Nb<sub>5</sub>Ir<sub>4</sub>Ga (P4/mmm) | r²SCAN | DOS(E<sub>F</sub>) 0.77 per eV per atom
Sc<sub>2</sub>Pd<sub>6</sub>B (R-3m) | r²SCAN | DOS(E<sub>F</sub>) 0.35 per eV per atom
dichromium carbide (Pbcn) | r²SCAN | DOS(E<sub>F</sub>) 0.49 per eV per atom
HfCoBC (P4/nmm) | r²SCAN | DOS(E<sub>F</sub>) 0.23 per eV per atom
Pd<sub>5</sub>AgAs<sub>2</sub> (Immm) | r²SCAN | DOS(E<sub>F</sub>) 0.43 per eV per atom
SrMg<sub>6</sub>Ga<sub>4</sub> (P-6m2) | r²SCAN | DOS(E<sub>F</sub>) 0.29 per eV per atom
Ti<sub>3</sub>Fe<sub>3</sub>Ge<sub>2</sub>Si (P-62m) | r²SCAN | DOS(E<sub>F</sub>) 0.50 per eV per atom
La6P3OS2 (C2/m) | r2SCAN+rVV10 | DOS(E<sub>F</sub>) 0.35 per eV per atom
Y<sub>5</sub>Co<sub>2</sub>Bi (I4/mcm) | r²SCAN | DOS(E<sub>F</sub>) 0.51 per eV per atom
ScRh<sub>4</sub>In<sub>3</sub> (I4/mmm) | r²SCAN | DOS(E<sub>F</sub>) 0.38 per eV per atom
Na<sub>2</sub>YMnSe<sub>4</sub> (P2/m) | r²SCAN | DOS(E<sub>F</sub>) 0.22 per eV per atom
Nb<sub>5</sub>Ir<sub>4</sub>Pt (P4/mmm) | r²SCAN | DOS(E<sub>F</sub>) 0.74 per eV per atom
Zr<sub>6</sub>Fe<sub>2</sub>In (Immm) | r²SCAN | DOS(E<sub>F</sub>) 0.88 per eV per atom
BaAg3Ga2 (C2/m) | r²SCAN | DOS(E<sub>F</sub>) 0.49 per eV per atom
MnTiTe<sub>3</sub> (R-3) | r2SCAN+rVV10 | DOS(E<sub>F</sub>) 0.094 per eV per atom
LaAu<sub>3</sub>Ge<sub>2</sub> (C2/m) | r²SCAN | DOS(E<sub>F</sub>) 0.28 per eV per atom
BaIrZn3 (P4/nmm) | r²SCAN | DOS(E<sub>F</sub>) 0.49 per eV per atom
Ti<sub>3</sub>WRh<sub>2</sub> (P4/mmm) | r²SCAN | DOS(E<sub>F</sub>) 0.59 per eV per atom
Y<sub>4</sub>N<sub>3</sub>F (Cmmm) | r²SCAN | DOS(E<sub>F</sub>) 0.28 per eV per atom
V7Ir (I4/mmm) | r²SCAN | DOS(E<sub>F</sub>) 0.89 per eV per atom
Ta<sub>4</sub>FeGe<sub>3</sub> (I4/mcm) | r²SCAN | DOS(E<sub>F</sub>) 0.42 per eV per atom
Li<sub>2</sub>Pt (P6/mmm) | r²SCAN | DOS(E<sub>F</sub>) 0.22 per eV per atom
Fe<sub>7</sub>Ga<sub>3</sub> (C2/m) | r²SCAN | DOS(E<sub>F</sub>) 0.42 per eV per atom
IrPdGa<sub>2</sub> (P4/mmm) | r²SCAN | DOS(E<sub>F</sub>) 0.26 per eV per atom